HSE06 with spin–orbit coupling predicts that electrons in CuNbN2 in R-3m has a Seebeck coefficient at 300 K (doping 1e+18 per cm³) of -500 μV/K, a Seebeck coefficient at 300 K (doping 1e+19 per cm³) of -304 μV/K, a Seebeck coefficient at 300 K (doping 1e+20 per cm³) of -133 μV/K and a Seebeck coefficient at 300 K (doping 1e+21 per cm³) of -49 μV/K.